DFT results

K3Ho3NpS8 (R-3m, no. 166) by r²SCAN+rVV10 -> formation energy -2.13 eV/atom
NH4Ge3O4(BO4) (P-1, no. 2), p-type conduction by r²SCAN with spin–orbit coupling (remark: The holes are so heavy that they may hop rather than move in bands, which the calculation assumes) -> Seebeck coefficient at 900 K (doping 1e+18 per cm³) 794 μV/K, Seebeck coefficient at 900 K (doping 1e+19 per cm³) 596 μV/K, Seebeck coefficient at 900 K (doping 1e+20 per cm³) 397 μV/K, Seebeck coefficient at 900 K (doping 1e+21 per cm³) 194 μV/K
YInSn2 (P4/mmm, no. 123) by r2SCAN -> mean Bader basin volume (Y) 17.2 Å³, mean Bader basin volume (In) 26.0 Å³, mean Bader basin volume (Sn) 29.4 Å³
YCoC (P4_2/mmc, no. 131), at 300 K by r2SCAN -> median free path (heat carriers) 53 nm, median speed (heat carriers) 2.8 km/s, median lifetime (heat carriers) 21 ps